CdTe (space group P63/m)
functional: r2SCAN+rVV10
formation energy: -0.38 eV per atom
measured: CdTe (F-43m): formation enthalpy -100.7 kJ/mol (298.15 K, calorimetry)

tetragonal TaAlW$_{6}$ (space group P4/mmm, tetragonal)
functional: GGA-PBEsol
formation energy: 0.05 eV per atom

triclinic Pd$_{13}$As$_{2}$ (space group P$\bar{1}$, triclinic)
functional: r²SCAN
formation energy: -0.18 eV per atom

cubic barium calcium tungstate (Ba$_{2}$CaWO$_{6}$) (space group Fm$\bar{3}$m, cubic)
functional: r²SCAN
formation energy: -3.07 eV per atom

triclinic Ag$_{14}$Mg$_{2}$Te$_{9}$ (space group P$\bar{1}$, triclinic)
functional: r2SCAN+rVV10
formation energy: -0.18 eV per atom

Li4Tl3Sn (space group I4/mmm)
functional: r²SCAN
formation energy: -0.27 eV per atom

tetragonal LaAuAl$_{3}$ (space group I4mm, tetragonal)
functional: r²SCAN
formation energy: -0.72 eV per atom

orthorhombic Sc$_{4}$GaO (space group Cmcm, orthorhombic)
functional: r²SCAN
formation energy: -1.27 eV per atom